We ran PBEsol with the coupling to phonons on Zr2TiN3 in Immm and found that its Sommerfeld coefficient is 9.73 mJ/(mol K²).
We ran PBEsol with the coupling to phonons on AlB2 in P6/mmm and found that its Sommerfeld coefficient is 1.26 mJ/(mol K²).
We ran PBEsol with the coupling to phonons on Cl2S4Sc5 in #164 and found that its Sommerfeld coefficient is 23.87 mJ/(mol K²).
When Nb2S6Ti in #164 is calculated with PBEsol with the coupling to phonons, the Sommerfeld coefficient is 27.15 mJ/(mol K²).
When CaIn7 in #225 is calculated with PBEsol with the coupling to phonons, the Sommerfeld coefficient is 18.25 mJ/(mol K²).
When SrCa3Al4Si4 in P-6m2 is calculated with PBEsol with the coupling to phonons, the Sommerfeld coefficient is 26.96 mJ/(mol K²).
When InGeTe2 in R-3m is calculated with PBEsol with the coupling to phonons, the Sommerfeld coefficient is 7.82 mJ/(mol K²).